Calculated properties

Crystal	Space group	Theory	Average distance from Rb to its 6 nearest neighbors [angstrom]
Au1 Br3 Cs1 Rb3	Amm2, #38	r2SCAN	3.494